Calculated properties

crystal; space group; method; result
tetragonal Ti-Ni-Rh compound TiNi2Rh; P4/mmm; r2SCAN meta-GGA; "ε″ (interband, 0.5 eV) 19; ε″ (interband, 0.75 eV) 24; ε″ (interband, 1 eV) 28; ε″ (interband, 1.25 eV) 33; ε″ (interband, 1.5 eV) 34; ε″ (interband, 2 eV) 56"
Ta3CAs; Cmcm; r2SCAN meta-GGA; "ε″ (interband, 3 eV) 17; ε″ (interband, 5 eV) 10"
monoclinic BaPtAs2 (barium platinum arsenide); P2/m; r²SCAN+rVV10; "ε″ (interband, 0.5 eV) 2.1; ε″ (interband, 0.75 eV) 2.8; ε″ (interband, 1 eV) 3.9; ε″ (interband, 1.25 eV) 6.7; ε″ (interband, 1.5 eV) 12; ε″ (interband, 2 eV) 16"
cubic Ba2ZnRuO6 (barium zinc ruthenium oxide); Fm-3m; r2SCAN meta-GGA; "ε″ (interband, 3 eV) 6.1; ε″ (interband, 5 eV) 4.9"
Sr2Au3AlSn4; P-4m2; r2SCAN meta-GGA; "ε″ (interband, 3 eV) 16; ε″ (interband, 5 eV) 5.1"
tetragonal Sr-Mg-Au-Zn compound Sr2MgAu3Zn4; P-4m2; r2SCAN meta-GGA; "ε″ (interband, 3 eV) 4.7; ε″ (interband, 5 eV) 4.7"
Mg2Ni2In; Immm; r2SCAN meta-GGA; "ε″ (interband, 0.5 eV) 83; ε″ (interband, 0.75 eV) 23; ε″ (interband, 1 eV) 16; ε″ (interband, 1.25 eV) 18; ε″ (interband, 1.5 eV) 17; ε″ (interband, 2 eV) 15"
YSc2; Cmcm; r2SCAN meta-GGA; "ε″ (interband, 3 eV) 9.3; ε″ (interband, 5 eV) 4.3"
CuAl2-type Ta2Ni; -; r2SCAN meta-GGA; "ε″ (interband, 0.5 eV) 64; ε″ (interband, 0.75 eV) 60; ε″ (interband, 1 eV) 48; ε″ (interband, 1.25 eV) 40; ε″ (interband, 1.5 eV) 36; ε″ (interband, 2 eV) 25"
tetragonal titanium diarsenide (TiAs2); I4/mcm; r2SCAN meta-GGA; "ε″ (interband, 3 eV) 15; ε″ (interband, 5 eV) 14"
tetragonal Y-Hf-Ag compound Y2HfAg; P4/mmm; r2SCAN meta-GGA; "ε″ (interband, 0.5 eV) 27; ε″ (interband, 0.75 eV) 30; ε″ (interband, 1 eV) 40; ε″ (interband, 1.25 eV) 39; ε″ (interband, 1.5 eV) 30; ε″ (interband, 2 eV) 18"
tetragonal Ni-Pd-Ga compound Ni2PdGa; P4/mmm; r2SCAN meta-GGA; "ε″ (interband, 3 eV) 10; ε″ (interband, 5 eV) 6.7"
Nb5Al3; I4/mcm; r2SCAN meta-GGA; "ε″ (interband, 0.5 eV) 82; ε″ (interband, 0.75 eV) 48; ε″ (interband, 1 eV) 39; ε″ (interband, 1.25 eV) 34; ε″ (interband, 1.5 eV) 30; ε″ (interband, 2 eV) 24"
La4Mg5Ge6; Cmc21; r2SCAN meta-GGA; "ε″ (interband, 3 eV) 16; ε″ (interband, 5 eV) 7.9"
hexagonal Ta4GaGeC2; P-6m2; r2SCAN meta-GGA; "ε″ (interband, 3 eV) 16; ε″ (interband, 5 eV) 11"
monoclinic Ti6CO3N2; C2/m; r2SCAN meta-GGA; "ε″ (interband, 3 eV) 4.1; ε″ (interband, 5 eV) 3.8"
tetragonal Mg-Pt-Cu compound Mg2Pt9Cu; P4/mmm; r2SCAN meta-GGA; "ε″ (interband, 3 eV) 12; ε″ (interband, 5 eV) 4.4"
orthorhombic Mg-Zr-Rh compound Mg3ZrRh3; Cmmm; r2SCAN meta-GGA; "ε″ (interband, 3 eV) 13; ε″ (interband, 5 eV) 7.3"
monoclinic Pd-Pt-Bi compound Pd4PtBi; C2/m; r2SCAN meta-GGA; "ε″ (interband, 3 eV) 11; ε″ (interband, 5 eV) 6.2"
CaIr2ZnSi; P4/nmm; r2SCAN meta-GGA; "ε″ (interband, 0.5 eV) 31; ε″ (interband, 0.75 eV) 42; ε″ (interband, 1 eV) 39; ε″ (interband, 1.25 eV) 31; ε″ (interband, 1.5 eV) 26; ε″ (interband, 2 eV) 22"
monoclinic Sc6GeAs2Te3; C2/m; r2SCAN meta-GGA; "ε″ (interband, 0.5 eV) 1.2; ε″ (interband, 0.75 eV) 1.1; ε″ (interband, 1 eV) 3.3; ε″ (interband, 1.25 eV) 9.0; ε″ (interband, 1.5 eV) 10; ε″ (interband, 2 eV) 11"
NbCuSi; Pnma; r2SCAN meta-GGA; "ε″ (interband, 3 eV) 15; ε″ (interband, 5 eV) 12"
ScMg3Pt3; Cmmm; r2SCAN meta-GGA; "ε″ (interband, 3 eV) 10; ε″ (interband, 5 eV) 5.8"
tetragonal La-Mg-Pd compound La3MgPd12; P4/mmm; r2SCAN meta-GGA; "ε″ (interband, 3 eV) 18; ε″ (interband, 5 eV) 10"
orthorhombic LaY2As3 (lanthanum yttrium arsenide); Immm; r²SCAN+rVV10; "ε″ (interband, 3 eV) 9.3; ε″ (interband, 5 eV) 9.1"
orthorhombic Mg-In compound Mg3In11; Immm; r2SCAN meta-GGA; "ε″ (interband, 0.5 eV) 199; ε″ (interband, 0.75 eV) 110; ε″ (interband, 1 eV) 71; ε″ (interband, 1.25 eV) 49; ε″ (interband, 1.5 eV) 37; ε″ (interband, 2 eV) 20"
tetragonal Y-Ir-In-Sn compound Y2Ir4InSn3; P-4m2; r2SCAN meta-GGA; "ε″ (interband, 0.5 eV) 58; ε″ (interband, 0.75 eV) 39; ε″ (interband, 1 eV) 26; ε″ (interband, 1.25 eV) 22; ε″ (interband, 1.5 eV) 18; ε″ (interband, 2 eV) 16"
orthorhombic Mg-Cu-In compound Mg2CuIn2; Ibam; r2SCAN meta-GGA; "ε″ (interband, 0.5 eV) 195; ε″ (interband, 0.75 eV) 102; ε″ (interband, 1 eV) 63; ε″ (interband, 1.25 eV) 44; ε″ (interband, 1.5 eV) 33; ε″ (interband, 2 eV) 16"
Sc6Si2SeS3; C2/m; r2SCAN meta-GGA; "ε″ (interband, 0.5 eV) 13; ε″ (interband, 0.75 eV) 13; ε″ (interband, 1 eV) 9.8; ε″ (interband, 1.25 eV) 11; ε″ (interband, 1.5 eV) 11; ε″ (interband, 2 eV) 12"
rhombohedral Hf-Cr-Co compound Hf2CrCo3; R-3m; r2SCAN meta-GGA; "ε″ (interband, 0.5 eV) 67; ε″ (interband, 0.75 eV) 50; ε″ (interband, 1 eV) 42; ε″ (interband, 1.25 eV) 35; ε″ (interband, 1.5 eV) 33; ε″ (interband, 2 eV) 31"
tetragonal Sr-Mg-Au-Zn compound Sr2MgAu4Zn3; P-4m2; r2SCAN meta-GGA; "ε″ (interband, 0.5 eV) 86; ε″ (interband, 0.75 eV) 56; ε″ (interband, 1 eV) 42; ε″ (interband, 1.25 eV) 31; ε″ (interband, 1.5 eV) 24; ε″ (interband, 2 eV) 14"
orthorhombic PtVSe5 (platinum vanadium selenide); Cmcm; r²SCAN+rVV10; "ε″ (interband, 0.5 eV) 27; ε″ (interband, 0.75 eV) 22; ε″ (interband, 1 eV) 20; ε″ (interband, 1.25 eV) 19; ε″ (interband, 1.5 eV) 18; ε″ (interband, 2 eV) 13"